Computed values

formula, symmetry, system, method, remark, result
YInGaAlN4, Pm, -, DFT-LDA, doubtful: it includes the strain energy of another functional's geometry, excess enthalpy over a mechanical mixture of Pmm2 YGa2AlN4 and Pmm2 YIn2AlN4 0.683 meV atom⁻¹
Cs2MnTiSe4, Fddd, at 300 K, r²SCAN+rVV10, -, lattice contribution to the thermal conductivity 0.64 W/m·K; monoisotopic lattice thermal conductivity 0.65 W/m·K; lattice thermal conductivity including grain-boundary scattering (100 nm grains) 0.58 W/m·K; lattice heat diffusivity 0.55 mm²/s; isochoric heat capacity per unit volume 1.16 MJ/(m³ K); anharmonic phonon line width in % of frequency (heat-capacity-weighted average) 3.5